Simulation summary

1. LiIrAl2 (Fm-3m): PBE unit cell volume (16 atoms) 222.5 Å³, volume per atom 13.90 Å³
2. Pt4Se3S (P-1): HSE06 unit cell volume 303.1 Å³, number of formula units Z 2
3. CdZnTe2 (P3m1): Stillinger-Weber (force field) unit cell volume 124.1 Å³, number of formula units Z 1
4. LiMgPtSn (F-43m): r2SCAN unit cell volume (16 atoms) 266.9 Å³
5. ordered Si0.5Ge2.5N4 (Cc): PBEsol unit cell volume (56 atoms) 677.2 Å³
6. As2OSeS (C2/m): rev-vdW-DF2 unit cell volume (20 atoms) 398.0 Å³
7. Rh3H8 (Pm-3m): PBEsol unit cell volume 72.27 Å³, number of formula units Z 1
8. Na2ZnSiS4 (Pc): r2SCAN+rVV10 unit cell volume 343.2 Å³, number of atoms in the cell 16, volume per atom 21.45 Å³